Calculations on trigonal SnHfS₂Se₂ (P3̄m1, #164) with PBE+D3(BJ) yield a conventional cell volume of 139.6 Å³ and a number of formula units Z of 1.

Calculations on monoclinic Fe₄Te₃SeS₄ (Cm, #8) with PBEsol yield a conventional cell volume (24 atoms) of 398.3 Å³.

Calculations on Ti2NbCo (Cmmm) with PET-OMat-S (machine-learned potential) yield a conventional cell volume of 123.2 Å³, a number of atoms in the cell of 8 and a volume per atom of 15.40 Å³.

Calculations on D019 Mn₃Sn with r²SCAN+rVV10 yield a conventional cell volume of 129.8 Å³, a number of atoms in the cell of 8 and a volume per atom of 16.23 Å³.

Calculations on LiF (Fm-3m) with r2SCAN yield a conventional cell volume (8 atoms) of 63.44 Å³.

With r2SCAN, we obtain for cubic perovskite cesium calcium chloride (Pm3̄m, #221) a conventional cell volume of 158.0 Å³ and a number of formula units Z of 1.

With r2SCAN, we obtain for cubic cobalt monosilicide (Fm3̄m, #225) a conventional cell volume of 99.19 Å³, a number of atoms in the cell of 8 and a volume per atom of 12.40 Å³.

With MACE-MPA-0+D3(BJ) (machine-learned potential), we obtain for tetragonal HfZrGe₂O₈ (I4̄, #82) a conventional cell volume of 253.1 Å³ and a number of formula units Z of 2.

Calculations on TiW2Os3N2 (P-3m1) with r2SCAN yield a conventional cell volume of 97.44 Å³ and a number of atoms in the cell of 8.

Calculations on monoclinic Bi₂NbO₅ (P2/c, #13) with r²SCAN+rVV10 yield a conventional cell volume of 949.8 Å³ and a number of atoms in the cell of 64.

Calculations on Li3MoO3F3 (R3) with MACE-MPA-0 (machine-learned potential) yield a conventional cell volume (hexagonal axes, Z = 3) of 330.4 Å³.

Calculations on hexagonal NiAl₂ (P6̄2m, #189) with MS-B86bl yield a conventional cell volume of 120.4 Å³ and a number of atoms in the cell of 9.

Calculations on monoclinic LiAg₂NbSe₂S₂ (P2, #3) with HSE06 yield a conventional cell volume (Z = 1) of 234.8 Å³.

Calculations on KLi2Bi (R-3m) with r2SCAN yield a conventional cell volume (hexagonal axes, Z = 3) of 352.5 Å³.

With SCAN+rVV10, we obtain for monoclinic AgCoS₂ (C2/m, #12) a conventional cell volume of 135.3 Å³ and a number of atoms in the cell of 8.

Calculations on HfO2 (Pnma) with PBE yield a conventional cell volume (Z = 4) of 250.2 Å³.

With r2SCAN, we obtain for TlGaO2 (P-1) a conventional cell volume of 183.4 Å³, a number of formula units Z of 3 and a volume per atom of 15.28 Å³.

Calculations on tetragonal InGePN₄ (I4̄, #82) with r2SCAN yield a conventional cell volume of 173.6 Å³ and a number of atoms in the cell of 14.

With r²SCAN+D3(BJ), we obtain for trigonal Nb₂W₂S₇Te (P3m1, #156) a conventional cell volume of 233.2 Å³ and a number of formula units Z of 1.

Calculations on W4TiC5 (P-6m2) with r²SCAN-L yield a conventional cell volume (10 atoms) of 105.8 Å³.

With HSE06, we obtain for tetragonal K₄MnFe₃O₈ (P4̄, #81) a conventional cell volume of 248.3 Å³ and a number of atoms in the cell of 16.

Calculations on orthorhombic B₅PN₂Sb₂ (Imm2, #44) with PET-OMAD-S (machine-learned potential) yield a conventional cell volume (20 atoms) of 226.0 Å³ and a volume per atom of 11.30 Å³.

With PBEsol, we obtain for trigonal Fe₂PdCo (P3m1, #156) a conventional cell volume of 48.47 Å³ and a number of atoms in the cell of 4.

Calculations on rhombohedral EuThN₂ (R3̄m, #166) with r2SCAN yield a conventional cell volume (hexagonal axes) of 209.3 Å³, a number of formula units Z of 3 and a volume per atom of 17.44 Å³.

Calculations on monoclinic Sc₃HfZr₂Ni₆ (C2/m, #12) with PET-MAD-S 1.6 (machine-learned potential) yield a conventional cell volume (24 atoms) of 380.5 Å³ and a volume per atom of 15.85 Å³.

With PBEsol, we obtain for tetragonal Y₄CS₃ (I4/mmm, #139) a conventional cell volume (Z = 2) of 311.2 Å³.

Calculations on rhombohedral NaNGeO (R3m, #160) with PBEsol yield a conventional cell volume (hexagonal axes) of 210.3 Å³, a number of formula units Z of 3 and a volume per atom of 17.52 Å³.

Calculations on cubic lead titanate with vdW-DF-cx yield a conventional cell volume (5 atoms) of 61.27 Å³.

Calculations on rhombohedral LiMgHf₂B₅ (R3̄m, #166) with r2SCAN yield a conventional cell volume (hexagonal axes) of 633.4 Å³ and a number of atoms in the cell of 54.

With optB88-vdW, we obtain for monoclinic WHfSi₂ (P2₁/m, #11) a conventional cell volume (Z = 2) of 126.7 Å³ and a volume per atom of 15.84 Å³.

Calculations on Ba2DyReO6 (Fm-3m) with r2SCAN yield a conventional cell volume of 588.4 Å³ and a number of formula units Z of 4.

With r2SCAN, we obtain for orthorhombic TaVPt₄Ni₂ (C222, #21) a conventional cell volume (Z = 2) of 225.1 Å³.